Computed values

Ba₃Sr₅Sn₁₆ (Pm) / PET-MAD-S 1.6 (machine-learned potential) / conventional cell volume: 818.1 Å³ / number of atoms in the cell: 24
ScAu₄Zn₃ (P4/mmm) / PET-OMAD-S (machine-learned potential) / conventional cell volume: 129.5 Å³ / number of atoms in the cell: 8
SrCrP (P4/nmm) / r2SCAN+rVV10 / conventional cell volume: 146.1 Å³ / number of atoms in the cell: 6
K₂CoTiO₄ (Pmm2) / MACE-MPA-0 (machine-learned potential) / conventional cell volume (Z = 1): 105.7 Å³
Ca₄Pd₄ZnAg (C2/m) / PET-OMAD-S (machine-learned potential) / conventional cell volume: 417.9 Å³ / number of atoms in the cell: 20
InSb₂S₄Cl (C2/m) / r2SCAN+rVV10 / conventional cell volume: 365.6 Å³ / number of formula units Z: 2 / volume per atom: 22.85 Å³
TiTaWN₃ (Pm) / DFT (r2SCAN) / conventional cell volume: 122.6 Å³ / number of formula units Z: 2 / volume per atom: 10.22 Å³
Cr₃Si (Pm3̄n) / DFT (PBE) / conventional cell volume: 92.26 Å³ / number of atoms in the cell: 8